Computed values

Crystal & Symmetry & Case & Functional & Remark & Result \\
\hline
WPd3Pt4 & I4/mmm & - & r²SCAN & - & computed band gap with spin-orbit coupling 0.00 eV \\
Se$_{0.53}$Ag$_{0.24}$Sb$_{0.13}$Si$_{0.1}$ glass & - & - & r2SCAN+rVV10 & a learned potential made the glass & mean Born charge (Ag) 1.14 e; mean Born charge (Sb) 3.41 e; mean Born charge (Se) -1.84 e; mean Born charge (Si) 2.62 e \\
chalcopyrite CdGeP$_2$ & - & point defect H$_{i}$ & r2SCAN with HSE06 band edges & further charges may be stable & transition level above valence band (+1/-1) 1.32 eV; transition level below conduction band (+1/-1) 0.34 eV \\
Rb2PdVS4 & Fddd & - & r2SCAN+rVV10 & - & field gradient Vzz (Rb) 3.74 ×10²¹ V/m²; field gradient's asymmetry (Rb) 0.77; quadrupole coupling size (Rb) 12.1 MHz; highest NQR line (Rb) 6.60 MHz; field gradient Vzz (V) 2.26 ×10²¹ V/m²; field gradient's asymmetry (V) 0.77 \\